First-principles data

Ca4Mg in P-42_1c, (001) facet, 11.5 Å thick film by SevenNet-l3i5 (machine-learned potential) => E_surf 0.44 J m⁻²
Ti2In2N in R-3m, (0001) facet, terminated by In over Ti by r2SCAN => E_surf 0.80 J m⁻²
X1-La2SiO5, (010) facet, terminated by O over La by r2SCAN => E_surf 0.90 J m⁻²
ThIr3B in Pm-3m, (100) facet by r2SCAN => E_surf 1.77 J m⁻²
ScCo4Ge6 in I-42m, (310) surface, no spin by r2SCAN => E_surf 1.40 J m⁻²
Zr2BS in P6_3/mmc, (0001) facet by r2SCAN => E_surf 1.62 J m⁻²
NbRhNi in Amm2, (010) facet, 5.4 Å thick film by r2SCAN (remark: doubtful: the cell's symmetry or starting geometry may have kept it from a lower structure) => E_surf 2.73 J m⁻²
olivine-type NaHoGeO4, (010) facet, terminated by a half-occupied layer of Na over O by r2SCAN => E_surf 0.99 J m⁻²
Mg3BN3 in P4/mmm, (100) facet, terminated by a half-occupied layer of Mg2N over MgBN2 by r2SCAN => E_surf 1.27 J m⁻²
stannite Cu2HgSnSe4, (001) facet, terminated by a half-occupied layer of Cu over 2 Se by r2SCAN => E_surf 0.28 J m⁻²
NaMn3V4O12 in Im-3, (310) surface by r2SCAN => E_surf 1.29 J m⁻²
TaNb5C6 in C2/m, (10-1) facet by r2SCAN => E_surf 1.59 J m⁻²